First-principles data

Compound; Space group; Functional; Remark; Result
FeV₅; Cmmm, No. 65; r2SCAN; -; "volume of the conventional unit cell 150.6 Å³; number of atoms in the cell 12"
YGe₃N₅; P2₁/c, No. 14; r2SCAN; -; "unit-cell volume 461.5 Å³; number of formula units Z 4"
Ag₂Y₃La; P4/mmm, No. 123; r2SCAN; -; "unit cell volume (Z = 1) 166.8 Å³; volume per atom 27.80 Å³"
Ga₂ZnIr₂Co₂Fe; P4mm, No. 99; PBEsol; -; "volume of the unit cell (8 atoms) 99.06 Å³; volume per atom 12.38 Å³"
Y₂CaP; R3̄m, No. 166; MACE-MPA-0 (machine-learned potential); -; conventional cell volume (hexagonal axes, Z = 3) 375.7 Å³
γ-P₃N₅; -; r2SCAN; -; "cell volume 148.9 Å³; number of atoms in the cell 16"
Rh₅NiMn₆; Immm, No. 71; r2SCAN; -; unit cell volume (24 atoms) 327.1 Å³
C₁₅H₈F₅NO₃; P2₁, No. 4; r²SCAN+rVV10; -; "conventional cell volume (64 atoms) 663.7 Å³; volume per atom 10.37 Å³"
Mo2SSe3; Pmn21; MACE-MPA-0+D3(BJ) (machine-learned potential); -; "unit cell volume 236.7 Å³; number of atoms in the cell 12"
In3Al2AsN2P2; Cm; PET-OMAD-S (machine-learned potential); -; "volume of the conventional unit cell (Z = 2) 381.5 Å³; volume per atom 19.08 Å³"
BiLaCs₂Se₄; P2/m, No. 10; PBEsol+D3(BJ); -; "unit cell volume (8 atoms) 260.5 Å³; volume per atom 32.57 Å³"
AmInCs₂I₆; Fm3̄m, No. 225; r²SCAN+rVV10; -; "unit cell volume 1924 Å³; number of atoms in the cell 40"
TaWSe₃Te; Imm2, No. 44; PBE+D3(BJ); -; unit cell volume (24 atoms) 521.3 Å³
Pd₄NiCoFe₄Mn₂; Pmm2, No. 25; r2SCAN; doubtful: it relaxed to a cell whose proportions differ from the given one's by over 8%; "unit-cell volume (12 atoms) 161.3 Å³; volume per atom 13.45 Å³"
Pb₂AlTi₅; I4/mcm, No. 140; EAM (force field); doubtful: it relaxed to a cell whose proportions differ from the given one's by over 8%; unit cell volume (32 atoms) 712.4 Å³
SiI₄; Pa3̄, No. 205; r2SCAN; -; "unit cell volume 1857 Å³; number of formula units Z 8"
Au₂Pd₃Mg₃; Pmmm, No. 47; r2SCAN; -; "conventional cell volume 129.1 Å³; number of atoms in the cell 8"
Pt₂YBa; Amm2, No. 38; r2SCAN; -; unit cell volume (8 atoms) 212.4 Å³
W₂Mo; Fmmm, No. 69; PBEsol; -; cell volume V (Z = 4) 187.3 Å³
SnAlAuS₄; I4̄, No. 82; r2SCAN; -; "cell volume V 330.9 Å³; number of atoms in the cell 14; volume per atom 23.63 Å³"
AlGaY₂; Fm3̄m, No. 225; HSE06; -; unit-cell volume (16 atoms) 368.6 Å³
NbTaN₂; P6̄m2, No. 187; PET-MAD-S 1.6 (machine-learned potential); -; "cell volume V 42.53 Å³; number of atoms in the cell 4"
Bi₂Li; I4/mmm, No. 139; r2SCAN; -; "cell volume 159.3 Å³; number of formula units Z 2; volume per atom 26.55 Å³"
sulvanite-type TaCu₃S₄; -; PBE; -; "unit-cell volume 172.5 Å³; number of formula units Z 1"